Computed values

- SiBaOx glass (Si:Ba = 61:39): r2SCAN+rVV10 (remark: a learned potential made the glass) site-averaged Ba Born charge 2.62 e, site-averaged O Born charge -1.80 e, site-averaged Si Born charge 3.08 e
- ZnGeGaWOx glass (Zn:Ge:Ga:W = 48:30:12:10): r2SCAN+rVV10 (remark: a learned potential made the glass) site-averaged Ga Born charge 2.94 e, site-averaged Ge Born charge 3.37 e, site-averaged O Born charge -1.88 e, site-averaged W Born charge 4.96 e, site-averaged Zn Born charge 2.22 e
- La-Y-Al-O-N glass (cation ratio La:Y:Al = 54:24:22, N/(N+O) = 0.48): r2SCAN+rVV10 (remark: a learned potential made the glass) site-averaged Al Born charge 2.42 e, site-averaged La Born charge 3.95 e, site-averaged N Born charge -3.19 e, site-averaged O Born charge -2.65 e, site-averaged Y Born charge 3.55 e
- Si-Ba-O-N glass (cation ratio Si:Ba = 93:7, N/(N+O) = 0.77): r2SCAN+rVV10 (remark: a learned potential made the glass) site-averaged Ba Born charge 2.75 e, site-averaged N Born charge -2.36 e, site-averaged O Born charge -2.01 e, site-averaged Si Born charge 3.20 e
- In-Zn-O glass (cation ratio In:Zn = 68:32): r2SCAN+rVV10 (remark: a learned potential made the glass) site-averaged In Born charge 3.22 e, site-averaged O Born charge -2.15 e, site-averaged Zn Born charge 2.15 e
- In–Ge–Se glass (19 at.% In, 47 at.% Ge and 34 at.% Se): r2SCAN+rVV10 (remark: a learned potential made the glass) site-averaged Ge Born charge 0.64 e, site-averaged In Born charge 2.89 e, site-averaged Se Born charge -2.50 e
- Zr-Hf-Ti-O glass (cation ratio Zr:Hf:Ti = 76:12:12): r2SCAN+rVV10 (remark: a learned potential made the glass) site-averaged Hf Born charge 5.10 e, site-averaged O Born charge -2.59 e, site-averaged Ti Born charge 4.78 e, site-averaged Zr Born charge 5.26 e
- Si–As–Te–Se glass (18 at.% Si, 19 at.% As, 18 at.% Te and 45 at.% Se): r2SCAN+rVV10 (remark: a learned potential made the glass) site-averaged As Born charge 1.19 e, site-averaged Se Born charge -1.28 e, site-averaged Si Born charge 2.33 e, site-averaged Te Born charge -0.36 e